Crystal & Symmetry & Functional & Result \\
\hline
CuCrO₄ & Cmcm, No. 63 & r2SCAN+U & unit-cell volume (24 atoms) 282.0 Å³; volume per atom 11.75 Å³ \\
Ni₂AuAlSb₂ & R3m, No. 160 & MACE-MPA-0 (machine-learned potential) & unit cell volume (hexagonal axes, 18 atoms) 329.8 Å³ \\
Ge₂Ga₂Se₅ & P3̄m1, No. 164 & DFT (LDA) & volume of the unit cell (Z = 1) 186.9 Å³; volume per atom 20.76 Å³ \\
Ge₂Si₃C₃Sn₂ & R3m, No. 160 & rev-vdW-DF2 & cell volume (hexagonal axes, Z = 3) 507.5 Å³ \\
tetragonal SnP & - & DFT-r2SCAN & conventional cell volume 89.60 Å³; number of atoms in the cell 4 \\
CS₂ & P4₂/mnm, No. 136 & r2SCAN+rVV10 & cell volume (6 atoms) 158.4 Å³; volume per atom 26.40 Å³ \\
Ta₄CoNi & I422, No. 97 & DFT-r2SCAN & cell volume V 184.4 Å³; number of formula units Z 2 \\
Ba₂AgInO₄ & P4/mmm, No. 123 & DFT-r2SCAN & unit cell volume (Z = 1) 148.7 Å³; volume per atom 18.59 Å³ \\